{"compound": "La2BiTe", "space_group": "R-3m", "method": "r²SCAN+rVV10", "density of states at the Fermi level [per eV per atom]": 0.46}
{"compound": "Ag6NiBr12", "space_group": "R-3", "method": "HSE06", "computed band gap [eV]": 0.00}
{"compound": "Mg2Ca2As2O", "space_group": "I4/mmm, No. 139", "system": "electrons as charge carriers", "method": "HSE06+SOC", "Seebeck coefficient at 600 K and a carrier concentration of 1e+18 cm⁻³ [μV/K]": -443, "Seebeck coefficient at 600 K and a carrier concentration of 1e+19 cm⁻³ [μV/K]": -250, "Seebeck coefficient at 600 K and a carrier concentration of 1e+20 cm⁻³ [μV/K]": -93}
{"compound": "Sn4CoMg", "space_group": "I4/mcm, No. 140", "method": "r2SCAN", "electron occupation of the 3d subshell per cobalt atom": 8.0, "mean energy of the filled cobalt 3d states measured from the Fermi level [eV]": -2.08, "electron occupation of the 5s subshell per tin atom": 1.6, "mean energy of the filled tin 5s states measured from the Fermi level [eV]": -7.23, "electron occupation of the 5p subshell per tin atom": 2.7, "mean energy of the filled tin 5p states measured from the Fermi level [eV]": -3.57}